GaP3O9 (Cc, No. 9) was studied in r²SCAN (remark: signs depend on the cell's orientation), where its piezoelectric charge coefficient d11 equals 0.3 pC/N, its piezoelectric charge coefficient d12 equals 0.6 pC/N, its piezoelectric charge coefficient d13 equals 0.6 pC/N, its piezoelectric charge coefficient d15 equals 0.7 pC/N, its piezoelectric charge coefficient d24 equals -1.5 pC/N and its piezoelectric charge coefficient d26 equals 0.4 pC/N. BiTiNbO6 (P1, No. 1) was studied in r²SCAN (remark: signs depend on the cell's orientation), where its piezoelectric charge coefficient d21 equals -2.3 pC/N, its piezoelectric charge coefficient d22 equals 7.5 pC/N, its piezoelectric charge coefficient d23 equals 0.7 pC/N, its piezoelectric charge coefficient d24 equals -8.2 pC/N, its piezoelectric charge coefficient d25 equals 0.4 pC/N and its piezoelectric charge coefficient d26 equals -0.2 pC/N. Within r²SCAN, Cu2Al2TeSe3 (C2) (remark: signs depend on the cell's orientation) is found to have a piezoelectric charge coefficient d34 of -0.7 pC/N and a piezoelectric charge coefficient d36 of -0.2 pC/N. Within r²SCAN, Ag2In2SiS6 (Cc, No. 9) (remark: signs depend on the cell's orientation) is found to have a piezoelectric charge coefficient d31 of 0.0 pC/N, a piezoelectric charge coefficient d32 of 5.0 pC/N, a piezoelectric charge coefficient d33 of -7.5 pC/N and a piezoelectric charge coefficient d35 of -8.0 pC/N. stannite Cu2ZnSiS4 (I-42m) was studied in r²SCAN (remark: signs depend on the cell's orientation), where its piezoelectric charge coefficient d14 equals -2.3 pC/N and its piezoelectric charge coefficient d36 equals -1.5 pC/N. InSbSe (Cm, No. 8) was studied in r2SCAN+rVV10 and r2SCAN (remark: signs depend on the cell's orientation), where its piezoelectric charge coefficient d31 equals 3.4 pC/N, its piezoelectric charge coefficient d32 equals -0.4 pC/N, its piezoelectric charge coefficient d33 equals -6.4 pC/N and its piezoelectric charge coefficient d35 equals -11.7 pC/N. Zn4SiS6 (Cc, No. 9) was studied in r²SCAN (remark: signs depend on the cell's orientation), where its piezoelectric charge coefficient d11 equals -1.5 pC/N, its piezoelectric charge coefficient d12 equals 0.1 pC/N, its piezoelectric charge coefficient d13 equals 1.0 pC/N, its piezoelectric charge coefficient d15 equals -1.5 pC/N, its piezoelectric charge coefficient d24 equals -2.3 pC/N and its piezoelectric charge coefficient d26 equals 2.7 pC/N. Within r²SCAN, Zn2Al2S5 (P2_1, No. 4) (remark: signs depend on the cell's orientation) is found to have a piezoelectric charge coefficient d14 of 0.0 pC/N, a piezoelectric charge coefficient d16 of 5.0 pC/N, a piezoelectric charge coefficient d21 of 1.3 pC/N, a piezoelectric charge coefficient d22 of -2.8 pC/N, a piezoelectric charge coefficient d23 of 1.4 pC/N and a piezoelectric charge coefficient d25 of 0.0 pC/N. Ba3SrSi2 (Pmc2_1, No. 26) was studied in r²SCAN (remark: signs depend on the cell's orientation), where its piezoelectric charge coefficient d15 equals 1.4 pC/N, its piezoelectric charge coefficient d24 equals -10.6 pC/N, its piezoelectric charge coefficient d31 equals 2.1 pC/N, its piezoelectric charge coefficient d32 equals -6.7 pC/N and its piezoelectric charge coefficient d33 equals 2.6 pC/N. SrAg2SiSe3S (P1, No. 1) was studied in r2SCAN+rVV10 and r2SCAN (remark: signs depend on the cell's orientation), where its piezoelectric charge coefficient d11 equals 1.6 pC/N, its piezoelectric charge coefficient d12 equals -2.0 pC/N, its piezoelectric charge coefficient d13 equals 3.2 pC/N, its piezoelectric charge coefficient d14 equals -1.3 pC/N, its piezoelectric charge coefficient d15 equals 13.4 pC/N and its piezoelectric charge coefficient d16 equals 4.3 pC/N. SeS (P1, No. 1) was studied in r2SCAN+rVV10 and r2SCAN (remark: signs depend on the cell's orientation), where its piezoelectric charge coefficient d21 equals 5.1 pC/N, its piezoelectric charge coefficient d22 equals -13.1 pC/N, its piezoelectric charge coefficient d23 equals 1.1 pC/N, its piezoelectric charge coefficient d24 equals -2.7 pC/N, its piezoelectric charge coefficient d25 equals -32.0 pC/N and its piezoelectric charge coefficient d26 equals 78.3 pC/N. Within r²SCAN, BaSiO3 (P2_12_12_1, No. 19) (remark: signs depend on the cell's orientation) is found to have a piezoelectric charge coefficient d14 of 2.0 pC/N, a piezoelectric charge coefficient d25 of -0.8 pC/N and a piezoelectric charge coefficient d36 of 7.4 pC/N. NiCr3(PO4)4 (Pm, No. 6) was studied in r2SCAN+U and HSE06 (remark: signs depend on the cell's orientation), where its piezoelectric charge coefficient d11 equals 0.1 pC/N, its piezoelectric charge coefficient d12 equals 0.2 pC/N, its piezoelectric charge coefficient d13 equals 0.0 pC/N, its piezoelectric charge coefficient d15 equals 0.8 pC/N, its piezoelectric charge coefficient d24 equals -2.5 pC/N and its piezoelectric charge coefficient d26 equals 3.5 pC/N.